Simulation summary

Formula & Method & Remark & Result \\
\hline
La0.5Y0.5Al0.5Ga0.5O3/NaTaO3 on NaTaO3(001) & a dielectric-dependent hybrid+SOC & - & hole barrier from the first layer into the second 0.117 eV; calculated first layer's gap 6.995 eV; calculated second layer's gap 4.481 eV \\
KTa0.75Sb0.25O3/NaNbO3 on KTa0.75Sb0.25O3(001) & a dielectric-dependent hybrid+SOC & - & hole barrier from the first layer into the second -0.404 eV; calculated first layer's gap 4.124 eV; calculated second layer's gap 3.160 eV \\
junction between β-(AlxGa1−x)2O3 (x = 0.125) and β-(AlxGa1−x)2O3 (x = 0.375) on a (001) β-Al0.25Ga1.75O3 substrate & a dielectric-dependent hybrid+SOC & this method failed a lab check: barrier for holes & hole barrier from the first layer into the second 0.061 eV \\
Si0.03125Ge0.96875/GaAs0.75Sb0.25 on In0.125Ga0.875As(110) & HSE06+SOC & - & hole barrier from the first layer into the second 0.269 eV; calculated first layer's gap 0.546 eV; calculated second layer's gap 0.928 eV \\
AgTa0.5Nb0.5O3/KNbO3 on SrTiO3(001) & a dielectric-dependent hybrid+SOC & - & hole barrier from the first layer into the second 0.738 eV; calculated first layer's gap 2.636 eV; calculated second layer's gap 2.983 eV \\
junction between LaxBi1−xScO3 (x = 0.5) and LaScO3 on a (001) PbSnO3 substrate & a dielectric-dependent hybrid+SOC & - & hole barrier from the first layer into the second 0.741 eV; calculated first layer's gap 3.850 eV; calculated second layer's gap 6.150 eV \\
junction between K0.5Na0.5Ta0.5Nb0.5O3 and LaxY1−xScO3 (x = 0.5) on a (001) KSbO3 substrate & a dielectric-dependent hybrid+SOC & - & hole barrier from the first layer into the second 0.028 eV; calculated first layer's gap 3.421 eV; calculated second layer's gap 6.343 eV \\
junction between GaN and InxGa1−xN (x = 0.125) on a (0001) In0.125Ga0.875N substrate & HSE06+SOC & this method failed a lab check: barrier for holes & hole barrier from the first layer into the second -0.0599 eV \\